First-principles data

crystal  symmetry  functional  result
Sn4AuK3  Pmmn, no. 59  DFT-r2SCAN  cell volume 581.4 Å³; number of formula units Z 2; volume per atom 36.34 Å³
Li2MgCdP2  P-4m2  DFT-r2SCAN  cell volume V 110.1 Å³; number of formula units Z 1